Calculated properties

[r2SCAN] Ba₆AgAu (R3̄, no. 148): Ba 5p PDOS per atom integrated over occupied states = 6.0, centroid of the occupied Ba 5p PDOS (E_F = 0) = -14.74 eV, Ag 4d PDOS per atom integrated over occupied states = 9.9, centroid of the occupied Ag 4d PDOS (E_F = 0) = -5.20 eV, Au 5d PDOS per atom integrated over occupied states = 9.8, centroid of the occupied Au 5d PDOS (E_F = 0) = -4.92 eV
[r2SCAN] Pb2Nb2O3(SeO3)4 (C2/c): Pb 6s PDOS per atom integrated over occupied states = 1.9, centroid of the occupied Pb 6s PDOS (E_VBM = 0) = -5.03 eV, Pb 6p PDOS per atom integrated over occupied states = 0.9, centroid of the occupied Pb 6p PDOS (E_VBM = 0) = -3.25 eV, Nb 4d PDOS per atom integrated over occupied states = 2.5, centroid of the occupied Nb 4d PDOS (E_VBM = 0) = -3.96 eV
[r2SCAN] La₆RuAu₂ (P2₁/c, no. 14): Au 5d PDOS per atom integrated over occupied states = 9.5, centroid of the occupied Au 5d PDOS (E_F = 0) = -5.05 eV
[r2SCAN] KMoO₃F (P2₁/m, no. 11): F 2p PDOS per atom integrated over occupied states = 5.7, centroid of the occupied F 2p PDOS (E_VBM = 0) = -1.73 eV
[r2SCAN] BaSrGa₂Si₂ (P3̄m1, no. 164): Ba 5p PDOS per atom integrated over occupied states = 6.0, centroid of the occupied Ba 5p PDOS (E_F = 0) = -13.83 eV, Ga 4s PDOS per atom integrated over occupied states = 1.1, centroid of the occupied Ga 4s PDOS (E_F = 0) = -7.51 eV, Ga 4p PDOS per atom integrated over occupied states = 2.7, centroid of the occupied Ga 4p PDOS (E_F = 0) = -3.23 eV
[r2SCAN] AlOF (P2₁/c, no. 14): Al 3p PDOS per atom integrated over occupied states = 0.6, centroid of the occupied Al 3p PDOS (E_VBM = 0) = -3.82 eV, O 2p PDOS per atom integrated over occupied states = 5.2, centroid of the occupied O 2p PDOS (E_VBM = 0) = -2.08 eV, F 2p PDOS per atom integrated over occupied states = 5.7, centroid of the occupied F 2p PDOS (E_VBM = 0) = -4.17 eV
[r2SCAN] Zr2Ru5B4 (Pbam): Zr 4d PDOS per atom integrated over occupied states = 2.9, centroid of the occupied Zr 4d PDOS (E_F = 0) = -3.38 eV, Ru 4d PDOS per atom integrated over occupied states = 7.2, centroid of the occupied Ru 4d PDOS (E_F = 0) = -3.52 eV, B 2p PDOS per atom integrated over occupied states = 2.4, centroid of the occupied B 2p PDOS (E_F = 0) = -4.80 eV
[r2SCAN] Sc₂Mo₃Ge₄ (Pnma, no. 62): Sc 3d PDOS per atom integrated over occupied states = 1.9, centroid of the occupied Sc 3d PDOS (E_F = 0) = -2.48 eV, Mo 4d PDOS per atom integrated over occupied states = 5.5, centroid of the occupied Mo 4d PDOS (E_F = 0) = -2.67 eV, Ge 4s PDOS per atom integrated over occupied states = 1.3, centroid of the occupied Ge 4s PDOS (E_F = 0) = -9.68 eV